1. CaIrSn3 [I4mm]: GGA-PBEsol unit cell volume (Z = 2) 247.5 Å³